Computed values

crystal  symmetry  functional  remark  result
Mo3V3Te2Se10  P31m  r²SCAN  -  unit cell volume 408.8 Å³; number of atoms in the cell 18
Sn3Ga2Mg2  P-1  PET-MAD-S 1.6 (machine-learned potential)  doubtful  cell volume V (7 atoms) 163.9 Å³
NaBr  P42/mnm  HSE06  -  unit cell volume (Z = 4) 297.9 Å³
Ga2S3  I41md  PET-OMat-S (machine-learned potential)  -  volume of the unit cell (20 atoms) 507.3 Å³